We ran r2SCAN+rVV10 on C$_{20}$H$_{12}$CuN$_2$O$_4$ (P2$_1$/c) and found that its bulk interlayer spacing is 5.47 Å and its minimum interlayer atom–atom distance is 2.10 Å.